{"compound": "RuMo", "space_group": "R-3m", "method": "rSCAN", "conventional cell volume (hexagonal axes) [Å³]": 87.35, "number of atoms in the cell": 6}
{"compound": "K2PdBr5", "space_group": "P4/m", "method": "DFT-r2SCAN", "conventional cell volume (Z = 2) [Å³]": 530.2}
{"compound": "Mg2Ta2C3", "space_group": "R-3m", "method": "DFT (LDA)", "conventional cell volume (hexagonal axes, Z = 3) [Å³]": 263.3}
{"compound": "InAl2MoO6", "space_group": "P-3m1", "method": "DFT-r2SCAN", "conventional cell volume [Å³]": 106.3, "number of atoms in the cell": 10}